DFT results

1. intermetallic Mg13Pb6 [P-3m1]: DFT (r2SCAN) unit cell volume 498.2 Å³, number of atoms in the cell 19
2. sodium niobium oxide (NaNbO3) [R3c]: DFT-PBE unit cell volume (hexagonal axes, Z = 6) 370.0 Å³, volume per atom 12.33 Å³